Task: estimate the DFT-PBE result for SnSi3O8 in P3m1, trigonal.
Answer: volume of the unit cell 237.7 Å³ and number of atoms in the cell 12

Q: What does DFT-r2SCAN give for Ti3Al in P63/mmc, hexagonal?
A: The volume of the unit cell (8 atoms) is 132.5 Å³.

Q: What does r2SCAN+D4 give for rhombohedral LaAlO3?
A: The volume of the unit cell (hexagonal axes) is 324.9 Å³ and the number of formula units Z is 6.

Task: estimate the DFT-HSE06 result for NbAl in P4/nmm, tetragonal.
Answer: volume of the unit cell (4 atoms) 69.23 Å³

Q: What does vdW-DF3-opt1 give for Ti2AgPdGa2 in P-6m2, hexagonal?
A: The volume of the unit cell (6 atoms) is 92.54 Å³ and the volume per atom is 15.42 Å³.

Q: What does rSCAN give for γ-TiAl in P4/mmm?
A: The volume of the unit cell (2 atoms) is 32.06 Å³.

Task: estimate the PET-OMAD-S (machine-learned potential) result for trigonal Mg3Bi2.
Answer: volume of the unit cell (5 atoms) 137.8 Å³

Task: estimate the SevenNet-0 (machine-learned potential) result for K2Li2TiSe4 in C222.
Answer: volume of the unit cell (18 atoms) 506.6 Å³

Task: estimate the DFT-r2SCAN result for MgNiAl2O6 in R-3, rhombohedral.
Answer: volume of the unit cell (hexagonal axes) 529.8 Å³ and number of atoms in the cell 60

Task: estimate the DFT-r2SCAN result for LaCr2Si2C in P4/mmm, tetragonal.
Answer: volume of the unit cell (Z = 1) 89.94 Å³

Task: estimate the DFT-r2SCAN result for body-centered tetragonal In.
Answer: volume of the unit cell 52.63 Å³, number of atoms in the cell 2 and volume per atom 26.31 Å³

Task: estimate the DFT-r2SCAN result for Tb(SeO3)F in P21/m, monoclinic.
Answer: volume of the unit cell (12 atoms) 203.2 Å³